DFT results

crystal & space group & system & functional & remark & result \\
\hline
Y2Rh5InB2 & P4/mbm & - & r2SCAN & - & average QTAIM charge of Y 1.71 e; average QTAIM charge of Rh -0.69 e; average QTAIM charge of In 0.38 e; average QTAIM charge of B -0.17 e \\
C4H6ClN3O4 & P21/c & - & r²SCAN+rVV10 & - & V$_{zz}$(Cl) 0.43 ×10²¹ V/m²; Cl quadrupolar asymmetry parameter η$_{Q}$ 0.83; size of the Cl NMR quadrupolar coupling C$_{Q}$ 0.851 MHz; highest nuclear quadrupole resonance frequency of chlorine 0.471 MHz \\
Y$_{2}$CF$_{2}$ & P-3m1 & at 600 K & r2SCAN & - & single-grain lattice thermal conductivity κ$_{l}$ (a axis, 100 nm grain) 3.5 W/(m·K); κ$_{L}$ along b in a single 100 nm grain 3.5 W/(m·K); lattice thermal conductivity along the c axis within a single 100 nm grain 2.2 W/(m·K) \\
ordered PdIn$_{0.25}$Al$_{0.75}$ & R-3m & - & r2SCAN & - & Pd 4d contribution to N(E$_{F}$) in states per eV per Pd atom 0.21; In 5s contribution to N(E$_{F}$) in states per eV per In atom 0.078; In 5p contribution to N(E$_{F}$) in states per eV per In atom 0.29; Al 3p contribution to N(E$_{F}$) in states per eV per Al atom 0.32 \\
Sc3NiC4 & Immm & neutral Ni vacancy, Ni-rich & r2SCAN & - & formation energy before relaxation 3.28 eV; total magnetic moment change ΔM 0.0 μB \\
Ba3S2 & R-3m & - & r²SCAN+rVV10 & - & cohesive energy (E$_{coh}$) 4.46 eV/atom; D$_{calc}$ 3.96 g/cm³ \\
Hg$_{2}$Ge$_{2}$P$_{3}$Sb & C2 & - & HSE06 & - & theoretical E$_{g}$^dir 0.340 eV; directionally averaged hole effective mass (harmonic mean) 0.065 mₑ \\
RuFe$_{2}$Cr & P4/mmm & - & r2SCAN & - & intensity reflection coefficient at 450 nm 65 %; intensity reflection coefficient at 550 nm 62 %; intensity reflection coefficient at 633 nm 64 %; intensity reflection coefficient at 650 nm 64 % \\
Cr$_{6}$YGe$_{6}$ & Amm2 & neutral vacancy on the Ge sublattice, site 4e at 0.5 0.16 0.51, Ge-rich & r2SCAN & - & formation energy before relaxation 2.01 eV; total magnetic moment change ΔM 0.8 μB \\
GaMg$_{3}$Ca$_{2}$ & R-3m & - & r2SCAN & - & imaginary part of the dielectric constant due to interband transitions at 3 eV 6.4; imaginary part of the dielectric constant due to interband transitions at 5 eV 2.9 \\
In$_{2}$PbTe$_{4}$ & P4/nbm & - & r²SCAN+rVV10 & - & shear modulus G 14 GPa; E-modulus 37 GPa \\
film of SnS(100) (Pnma) on Bi$_{2}$O$_{2}$Se(103) (I4/mmm), fit 2 & - & - & r²SCAN+rVV10 & - & ideal work of separation 0.522 J/m^2; shortest film–substrate distance 2.25 angstrom; interface dipole Δ 0.197 eV \\
GaPt$_{2}$Ti & Pmmn & Zn-on-Ga substitution, 1 in 8 & r2SCAN & - & lattice parameter a 4.616 angstrom; length of lattice vector b 5.521 angstrom; lattice parameter c 4.701 angstrom; ⟨d$_{NN}$⟩ (dopant site, 12-fold coordination) 2.760 angstrom; atomic volume change ΔΩ/Ω$_{0}$ -0.247 % \\
Hf$_{3}$ScP$_{4}$ & P2/c & - & r2SCAN & - & cell volume per atom 18.0 Å³/atom \\
Ni$_{2}$MoB$_{4}$ & Immm & - & r2SCAN & - & cell volume per atom 8.3 Å³/atom \\
Th$_{2}$FeSe$_{5}$ & C2/c & - & r2SCAN & - & rms displacement u$_{rms}$ of Fe along [100] at T = 298 K 0.118 angstrom; RMS atomic displacement (Fe, b axis, 298 K) 0.116 angstrom; 298 K rms displacement ⟨u_c²⟩^(1/2) of iron atoms 0.118 angstrom; rms displacement u$_{rms}$ of Th along [100] at T = 298 K 0.088 angstrom; RMS atomic displacement (Th, b axis, 298 K) 0.096 angstrom; 298 K rms displacement ⟨u_c²⟩^(1/2) of thorium atoms 0.084 angstrom \\
C16H16BClFeO3 & P-1 & - & r²SCAN+rVV10 & - & energy above the ground-state hull 223 meV/atom; cohesive energy (E$_{coh}$) 5.02 eV/atom; D$_{calc}$ 1.55 g/cm³ \\
ZnLaSi & P-6m2 & - & PBEsol & - & frequency of the lowest Γ-point optical mode (negative values denote imaginary frequencies) 115.2 cm^-1 \\
groatite (NaCaMn$_{2}$H$_{2}$P$_{3}$O$_{12}$) & - & - & r²SCAN+U & - & bulk modulus K 88 GPa \\
Cs3Ce2BiTe6 & C2/m & - & r²SCAN+rVV10 & - & shortest Bi–Te bond length 3.17 angstrom; shortest Ce–Te bond length 3.21 angstrom; shortest Cs–Te bond length 3.79 angstrom \\
Ni$_{2}$W & P6/mmm & - & PBEsol & - & cell volume per atom 12.0 Å³/atom \\
Pd$_{4}$Y$_{3}$LaO$_{10}$ & Pm & +1.2% biaxial strain in the (001) plane & r2SCAN & - & frequency of the lowest Γ-point optical mode (negative values denote imaginary frequencies) 94.24 cm^-1; mean high-frequency relative permittivity 6.594; n$_{∞}$ (orientational average) 2.568 \\
CdZn$_{2}$HgTe$_{4}$ & Pm & - & WC & doubtful: it includes the strain energy of another functional's geometry & mixing enthalpy with respect to Pmm2 HgZn$_{3}$Te$_{4}$ and Pmm2 HgCd$_{3}$Te$_{4}$ 3.406 meV/atom \\
ordered LaMg$_{0.5}$Zn$_{1.5}$ & P-3m1 & - & r2SCAN & - & real part ε$_{1}$ of the complex permittivity for 633 nm light -9.9; imaginary part of the dielectric function at 633 nm 22 \\